First-principles data

Rb2BeSnTe4 in C2/c
functional: r2SCAN+rVV10
mean atomic volume: 36.5 A^3/atom

Nb4GeC2P in P-6m2, #187
functional: r²SCAN
remark: metallic, and in good metals electrons carry most of the heat
bulk modulus divided by modulus of rigidity: 1.81
vl: 7.15 km s⁻¹
transverse sound velocity: 4.04 km s⁻¹
mean sound velocity vm: 4.49 km s⁻¹
T_Debye: 555 K
minimum lattice thermal conductivity: 1.5 W/mK

Na2In2OSe3 in C2, #5, lattice parameters set to Na2Ga2OSe3 values
functional: HISS
theoretical energy band gap: 2.90 eV

TeBr3 in Cm, #8, external pressure of 2 GPa
functional: rVV10
min. optical phonon freq. at Γ (imag. as negative): 39.69 cm-1

NaPuCl4 in P4/mmm
functional: r2SCAN+rVV10
density-of-states mass of conduction electrons: 10 m_0
effective density of states in the conduction band at room temperature: 8.2e+20 cm^-3
separation between the lowest conduction band and the next one of the same spin: 0.23 eV
separation between Ec↑ and Ec↓: 1.58 eV
hole effective mass mh*: 3.8 m_0
valence band DOS mass: 4.0 m_0

RbCeCuSe3 in Cmcm, #63
functional: r2SCAN + SOC
spin splitting ΔEVB: 0.00 meV
valence-band linear Rashba/Dresselhaus spin-splitting coefficient: 0.00 eV Å
spin-splitting energy ΔE (CB): 0.00 meV
conduction-band spin-splitting coefficient α: 0.00 eV Å

Ra4CuAsS3 in P6_3/mmc, #194
functional: r²SCAN
mean atomic volume: 33.0 A^3/atom

SrMg6Sn2 in P4/mmm, #123
functional: r²SCAN
remark: metallic, and in good metals electrons carry most of the heat
bulk modulus divided by modulus of rigidity: 1.62
vl: 4.69 km s⁻¹
transverse sound velocity: 2.73 km s⁻¹
mean sound velocity vm: 3.03 km s⁻¹
T_Debye: 305 K
minimum lattice thermal conductivity: 0.65 W/mK

CsPuGeS3 in P2_1/m, #11
functional: r2SCAN+rVV10
local magnetic moment on Pu: 4.70 μ_B

AsTe in P2_1/c, #14, (101)-oriented surface
functional: r2SCAN+rVV10
surface formation energy: 0.31 J/m²

La7Mg in Fm-3m, #225
functional: r²SCAN
dNN(La–La): 3.67 angstrom
nearest-neighbour La–Mg distance: 3.67 angstrom

amorphous Zr0.1818Al0.1818O0.6364, N_O defect, site-averaged, EF at the VBM, chemical potentials referenced to molecular N2 and O2
functional: HSE
remark: this method failed its lab check; a learned potential made the glass
defect formation enthalpy in charge state +1: 3.01 eV
defect formation enthalpy in charge state 0: 5.44 eV
defect formation enthalpy in charge state -1: 7.34 eV

AgBSe2 in P-1, holes
functional: r2SCAN + SOC
remark: The undoped crystal's own electrons and holes change the coefficient by 10 μV/K or more up to 10¹⁸ per cm³ at 900 K, and the second set's often at heavier doping and lower temperature too. Those values hang on the gap, and on giving electrons and holes the same relaxation time. r2SCAN usually makes a gap too narrow. HSE06 gives these bands a gap of 1.67 eV
maximum power factor per unit relaxation time (PF/τ) at room temperature: 8.0 ×10¹⁰ W/(m K² s)
maximum power factor per unit relaxation time (PF/τ) at 600 K: 22 ×10¹⁰ W/(m K² s)
maximum power factor per unit relaxation time (PF/τ) at 900 K: 35 ×10¹⁰ W/(m K² s)

ZrNiCuSi2 in I-4m2, #119, (100)-oriented surface, 7.4 Å thin film
functional: r2SCAN+rVV10
mean density of states in a window of roughly ±0.2 eV centred on EF: 0.578 states/eV per atom

TiPt2Ga2 in Pmmn
functional: r²SCAN
nearest-neighbour Ti–Pt distance: 2.56 angstrom
nearest-neighbour Pt–Ga distance: 2.57 angstrom

Mg(0001) on SrF2(111) (fluorite structure)
functional: r2SCAN+rVV10
remark: this method failed a lab check: a work of adhesion's change between two substrates
work of separation: 0.350 J/m²
adhesion energy Wad (capped at twice the metal's surface energy): 0.348 J/m²
contact angle θ: 118 degrees

NiPt2 in Pnma
functional: r²SCAN
highest magnetic moment on any atom: 1.10 μ_B
saturation magnetization: 0.45 T
magnitude of the spin polarization at the Fermi level: 37 %
energy by which FM order is favored over the best competing order: 31 meV per magnetic atom

KTbS2 in R-3m, #166, mobile holes (h⁺)
functional: HSE
thermoelectric power at room temperature and a carrier density of 1e+18 cm⁻³: 559 uV/K
thermoelectric power at room temperature and a carrier density of 1e+19 cm⁻³: 362 uV/K
thermoelectric power at room temperature and a carrier density of 1e+20 cm⁻³: 178 uV/K
thermoelectric power at room temperature and a carrier density of 1e+21 cm⁻³: 43 uV/K

ScPS4 in P21/c
functional: r2SCAN + SOC
spin splitting ΔEVB: 0.00 meV
valence-band linear Rashba/Dresselhaus spin-splitting coefficient: 0.00 eV Å
spin-splitting energy ΔE (CB): 0.00 meV
conduction-band spin-splitting coefficient α: 0.00 eV Å

CaVF5 in P2_1/c, #14
functional: r2SCAN+U
density-of-states mass of conduction electrons: 36 m_0
effective density of states in the conduction band at room temperature: 5.4e+21 cm^-3
separation between the lowest conduction band and the next one of the same spin: 0.01 eV
valence band DOS mass: 44 m_0
VB effective density of states at room temperature: 7.4e+21 cm^-3
valence-band separation Ev1 − Ev2 within the VBM spin channel: 0.01 eV

AuZn2 in Cmcm, #63
functional: r²SCAN
elastic shear modulus: 36.3 GPa
E: 98.7 GPa
Poisson's ratio σ: 0.36
density: 12 g/cc
bulk modulus B: 116 GPa
universal anisotropy index A^U: 0.26

BaCu2Sb2 in P4/nmm
functional: HSE
E_f: -0.60 eV/atom

HfTiBiP in P-3m1, #164
functional: r²SCAN
unscreened Drude plasma energy: 2.32 eV
smallest principal value of unscreened ħω_p: 2.14 eV
energy of the lowest-lying plasmon: 18.36 eV
absorptance averaged over the solar spectrum in the opaque limit: 47 %
visible light transmittance of a 10 nm film: 27 %
width of the hyperbolic frequency range: 0.00 eV

AgNi2TeO6 in P1, #1
functional: r2SCAN+U
elastic shear modulus: 54 GPa
E: 146 GPa